Simulation summary

Crystal; Symmetry; System; measured; Theory; Remark; Result
RbHgF2; Pm; -; -; r2SCAN; -; "energy above hull 56 meV/atom; cohesive energy 2.80 eV/atom; density 5.81 g/cm³; formation energy with spin-orbit coupling -2.054 eV/atom"
La4O; Pm-3m; -; -; r2SCAN+rVV10; -; "permittivity at 633 nm (ε1) -16; permittivity at 633 nm (ε2) 15"
Rb2ZnHgF6; Fm-3m; -; -; HSE06; -; theoretical band gap 3.71 eV
ordered LaAs0.5Sb0.5; R-3m; -; -; HSE06; -; density of states within about 0.4 eV of the Fermi level 0.091 states/eV per atom
Hf2WAl; P4/mmm; -; -; r2SCAN; -; "interband ε2 (3 eV) 25; interband ε2 (5 eV) 12"
manganese selenide (MnSe); P-3m1; biaxially strained by +2% in the (0001) plane; unstrained MnSe (NaCl type, Fm-3m): band gap = 2.5 eV; LDA; -; theoretical band gap 0.63 eV
Y3Mg2C; Cmmm; -; -; r2SCAN; -; "site moments (Mg) 0.04 μB; site moments (C) -0.06 μB"
Hf3Co2Ir; Cmmm; -; -; r2SCAN; -; "plasma frequency 3.99 eV; rms Fermi velocity 4.58 ×10⁵ m/s; resistivity times mean free path 14.9 ×10⁻¹⁶ Ω m²; lowest plasma frequency 3.27 eV; highest plasma frequency 4.82 eV; resistivity times mean free path along best axis 10.5 ×10⁻¹⁶ Ω m²"
MgRh2Sn; P4/mmm; -; -; r2SCAN; -; "interband ε2 (3 eV) 11; interband ε2 (5 eV) 6.9"
HgBeSe2; I-42d; Vac_{Se}, optimal growth conditions for forming the defect; -; r2SCAN with HSE06 band edges; -; formation energy with Fermi level in mid gap 1.39 eV
ZnTiV(PO4)3; R3c; -; -; r2SCAN+U; the magnetic order is undecided; magnetic moment 0.11 μB/atom
TaRh; P4/mmm; -; -; r2SCAN; -; bulk modulus 257 GPa
Cs2TlAlCl6; Fm-3m; -; -; PBEsol; -; volume 30.2 Å³/atom
HfZrSb; P4/nmm; -; -; r2SCAN; -; "field gradient Vzz (Hf) 5.43 ×10²¹ V/m²; field gradient's asymmetry (Hf) 0.00; quadrupole coupling size (Hf) 443 MHz; highest NQR line (Hf) 94.8 MHz; field gradient Vzz (Zr) -7.89 ×10²¹ V/m²; field gradient's asymmetry (Zr) 0.00"
Ag2CdCl4; I-42m; -; -; r2SCAN+rVV10; -; "nearest neighbours (Cd–Cl) 2.48 Å; nearest neighbours (Ag–Cl) 2.58 Å"
LuSBr; Pmmn; P_{S}; -; the study of a defect (r2SCAN+rVV10, along one configuration coordinate); relaxed again to a c axis 14% shorter than its try's; "room-temperature width of the acceptor's emission band 0.43 eV; defect's Huang-Rhys factor 30.4"
SrLaZn4; Pmmm; -; -; r2SCAN; -; "field gradient Vzz (Sr) 1.23 ×10²¹ V/m²; field gradient's asymmetry (Sr) 0.37; quadrupole coupling size (Sr) 9.06 MHz; highest NQR line (Sr) 1.49 MHz; field gradient Vzz (La) -8.89 ×10²¹ V/m²; field gradient's asymmetry (La) 0.23"
CaPdAg; Imma; -; -; r2SCAN; -; "permittivity at 633 nm (ε1) -8.2; permittivity at 633 nm (ε2) 13"
Cu4ZrSe4; I-42m; -; -; r2SCAN; -; "shear modulus 31 GPa; Young's modulus 81 GPa"
PbFCl-type PrOCl; P4/nmm; -; -; r2SCAN; -; "nearest neighbours (Pr–O) 2.37 Å; nearest neighbours (Pr–Cl) 3.10 Å"
C-type Gd2O3(110) on top of monoclinic Cu2SiSe3(010); -; -; -; r2SCAN+rVV10; -; "work of separation 1.65 J/m²; shortest distance across 1.64 Å; interface dipole -2.96 eV"
ErSb2O4Cl; P4/mmm; -; -; revPBE0; -; theoretical band gap 2.49 eV
Mg4Ta2Pd3Pt3; Pmma; 2:2 superlattice; -; HSE06; -; volume 15.7 Å³/atom
AlGaTe5; I-4; -; -; SCAN+rVV10; -; hole mass (harmonic mean over directions) 0.432 m_e